SeSn3SrTe3 in Amm2 by DFT-PBEsol → volume per atom 31.3 Å3/atom
Cd6SnS3Se4 in Cm by DFT-r2SCAN → volume per atom 22.4 Å3/atom